First-principles data

PET-OMAD-S (machine-learned potential) run on chalcopyrite CuInS₂ finished: cell volume V = 332.3 Å³, number of atoms in the cell = 16
MACE-MPA-0 (machine-learned potential) run on Y₅ScNi₂Zn₄ [C2/m] finished: cell volume V (24 atoms) = 504.1 Å³, volume per atom = 21.00 Å³
PBEsol run on ordered Hf₀.₅Zr₀.₂₅Ti₀.₂₅O₂ [P4̄2m] finished: cell volume V (12 atoms) = 127.1 Å³
r2SCAN+rVV10 run on Rh₁₀SnPb [C2/m] finished: cell volume V (24 atoms) = 352.9 Å³, volume per atom = 14.70 Å³
vdW-DF3-opt1 run on ordered In₀.₅Ga₀.₅S₀.₅Te₀.₅ [P3m1] finished: cell volume V = 111.2 Å³, number of atoms in the cell = 4
r²SCAN run on ReRh₂Ir [Cmcm] finished: cell volume V = 223.7 Å³, number of atoms in the cell = 16, volume per atom = 13.98 Å³
r²SCAN run on Sc24Mg8B32F3 [P3m1] finished: cell volume V = 875.0 Å³, number of atoms in the cell = 67, volume per atom = 13.06 Å³
Stillinger-Weber (force field) run on CdZn₃S₃Se [Amm2] finished: cell volume V = 349.0 Å³, number of formula units Z = 2
PBEsol run on Mg₄Ti₄FeRu₃Ni₄ [P4̄3m] finished: cell volume V (16 atoms) = 215.5 Å³, volume per atom = 13.47 Å³
PET-MAD-S 1.6 (machine-learned potential) run on Ga₃N₂As [P3m1] finished: cell volume V = 87.73 Å³, number of atoms in the cell = 6, volume per atom = 14.62 Å³
PBEsol run on ordered HgSn₀.₅Si₀.₅As₂ [I4̄] finished: cell volume V (16 atoms) = 414.6 Å³
r²SCAN run on MgTiIrGa [F4̄3m] finished: cell volume V (16 atoms) = 238.6 Å³
PET-OMat-S (machine-learned potential) run on CrAl₂ [P6/mmm] finished: cell volume V (Z = 1) = 41.46 Å³
r²SCAN run on HgZn₃Se₄ [Amm2] finished: cell volume V = 389.1 Å³, number of formula units Z = 2
r²SCAN run on K₃RhCl₆ [P2₁/c] finished: cell volume V (20 atoms) = 554.4 Å³
SevenNet-l3i5 (machine-learned potential) run on Fe₃NiAs₄ [Pm] finished: cell volume V = 107.9 Å³, number of formula units Z = 1, volume per atom = 13.48 Å³